DFT results

[SevenNet-0 (machine-learned potential)] rhombohedral TiPbLa2O6 (#148): unit cell volume (hexagonal axes) = 461.6 Å³, number of formula units Z = 3
[Stillinger-Weber (force field)] trigonal ordered Zn0.5Hg0.5Se0.5Te0.5 (#156): volume of the unit cell (4 atoms) = 110.8 Å³, volume per atom = 27.70 Å³